DFT results

Calculations on potassium silver chloride (K₄AgCl₅) (space group R3̄m, no. 166) with HSE06 yield a cell volume V (hexagonal axes, Z = 3) of 882.3 Å³ and a volume per atom of 29.41 Å³.
With PET-MAD-S 1.6 (machine-learned potential), we obtain for cesium gold iodide (Cs₂AuI) (space group Cmcm, no. 63) a unit-cell volume (16 atoms) of 787.3 Å³.
Calculations on Au4CuAl (space group Cmmm) with r²SCAN yield a unit cell volume of 191.6 Å³, a number of formula units Z of 2 and a volume per atom of 15.97 Å³.
With GGA-PBEsol, we obtain for lutetium nickel silicide (LuNi₂Si₂) (space group I4/mmm, no. 139) a volume of the unit cell of 141.1 Å³, a number of atoms in the cell of 10 and a volume per atom of 14.11 Å³.
Calculations on ruthenium tin phosphide (Ru₂SnP₂) (space group I4/mmm, no. 139) with r2SCAN+rVV10 yield a unit cell volume (Z = 2) of 155.4 Å³ and a volume per atom of 15.54 Å³.
Calculations on the Sc-Zn-Tl compound Sc₃ZnTl₂ (space group P4/mmm, no. 123) with r²SCAN yield a unit cell volume (Z = 1) of 128.5 Å³ and a volume per atom of 21.41 Å³.
Calculations on the Ta-V-Ru compound TaVRu (space group I4mm, no. 107) with r²SCAN yield a volume of the unit cell (Z = 2) of 89.28 Å³.
With r²SCAN, we obtain for strontium copper germanide (Sr₃Cu₄Ge₄) (space group Immm, no. 71) a unit-cell volume (Z = 2) of 458.9 Å³ and a volume per atom of 20.86 Å³.
Calculations on Li3PSe4 (space group I-42m) with HSE06 yield a unit-cell volume (Z = 2) of 368.2 Å³.
Calculations on Nb₃SBr₇ (space group P3m1, no. 156) with r2SCAN+D3(BJ) yield a unit-cell volume (Z = 1) of 277.4 Å³.
Calculations on Ge3As4 (space group I-43d) with GGA-PBEsol yield a conventional cell volume (Z = 4) of 623.6 Å³.
With r²SCAN, we obtain for palladium platinum silicide (Pd₆PtSi) (space group R3̄, no. 148) a unit cell volume (hexagonal axes) of 365.0 Å³ and a number of formula units Z of 3.
With GGA-PBEsol, we obtain for H2TeO3 (space group P1) a unit cell volume (Z = 2) of 131.8 Å³.
Calculations on lanthanum yttrium telluride (LaYTe₆) (space group Amm2, no. 38) with LDA yield a volume of the unit cell (16 atoms) of 480.0 Å³.
With PET-MAD-S 1.6+D3(BJ) (machine-learned potential), we obtain for Po₂As₂Se (space group C2/m, no. 12) a volume of the conventional unit cell (Z = 2) of 272.9 Å³.
With r²SCAN, we obtain for lutetium iron oxide (Lu₃FeO₆) (space group Amm2, no. 38) a unit-cell volume (Z = 2) of 245.0 Å³.